{"formula": "MgSiF6", "sg": "R-3", "xc": "r2SCAN", "unit cell volume (hexagonal axes) [Å³]": 269.0, "number of formula units Z": 3, "volume per atom [Å³]": 11.21}
{"formula": "BiCaO₂Cl", "sg": "P2₁/m", "xc": "HSE06", "unit cell volume (10 atoms) [Å³]": 199.7}
{"formula": "Ca₄S₃OCl₄", "sg": "C2", "xc": "rev-vdW-DF2", "unit cell volume (24 atoms) [Å³]": 536.7}
{"formula": "Al₃B₅Si", "sg": "Amm2", "xc": "PET-MAD-S 1.6 (machine-learned potential)", "unit cell volume (Z = 2) [Å³]": 173.7}
{"formula": "Pt₂EuS₃", "sg": "P4₁2₁2", "xc": "PBE+U", "unit cell volume (24 atoms) [Å³]": 563.5}
{"formula": "SnInAu", "sg": "F4̄3m", "xc": "HSE06", "unit cell volume [Å³]": 291.3, "number of atoms in the cell": 12}
{"formula": "Cd2Zn4S2TeSe3", "sg": "Cm", "xc": "PBEsol", "unit cell volume (Z = 2) [Å³]": 577.4}
{"formula": "AgTi₃", "sg": "Pm3̄n", "xc": "WC", "unit cell volume (8 atoms) [Å³]": 131.3}
{"formula": "SnPb₄SeTeS₃", "sg": "Imm2", "xc": "PBE", "unit cell volume (Z = 2) [Å³]": 579.2}
{"formula": "Be₂Cd₂S₃Se", "sg": "R3m", "xc": "PBEsol", "unit cell volume (hexagonal axes, 24 atoms) [Å³]": 476.9}
{"formula": "AgTcO(PO4)", "sg": "Pna21", "xc": "r2SCAN", "unit cell volume (32 atoms) [Å³]": 401.9}
{"formula": "LaSr2NbO6", "sg": "P4/mmm", "xc": "SevenNet-0 (machine-learned potential)", "unit cell volume (10 atoms) [Å³]": 163.8, "volume per atom [Å³]": 16.38}